DFT results

According to r²SCAN, the Ta-Mo compound TaMo2 in #69 has a conventional cell volume of 196.7 Å³ and a number of formula units Z of 4.

At the PET-OMAD-S (machine-learned potential) level, ordered Zr0.5Ti0.5O2 in #12 shows a conventional cell volume (24 atoms) of 317.2 Å³.